Simulation summary

According to DFT (LDA), CoAl<sub>2</sub> in Fm-3m has a unit-cell volume (12 atoms) of 171.9 Å³ and a volume per atom of 14.32 Å³. According to DFT-r2SCAN, Mg<sub>2</sub>Pt<sub>3</sub>Sb in R-3m has a unit-cell volume (hexagonal axes, Z = 3) of 326.5 Å³. At the DFT-r2SCAN level, Ta2Mo5 in C2/m shows a unit-cell volume (Z = 2) of 227.1 Å³ and a volume per atom of 16.22 Å³. At the DFT-r2SCAN level, Zr3Se4 in Cmmm shows a unit-cell volume of 313.9 Å³ and a number of formula units Z of 2.